{"compound": "AlScN₂", "space_group": "R3̄m", "method": "DFT (PBEsol)", "entropy at 298.15 K [J/(mol K)]": 52.52}
{"compound": "Al₄IrNpSi₂", "space_group": "P4/mmm", "method": "DFT (r2SCAN)", "energy above hull [meV/atom]": 0.0, "cohesive energy [eV/atom]": 5.02, "states at Fermi level [per eV per atom]": 0.28, "unenhanced Sommerfeld coefficient [mJ/(mol K²)]": 5.28, "density [g/cm³]": 7.00, "formation energy with spin-orbit coupling [eV/atom]": -0.595}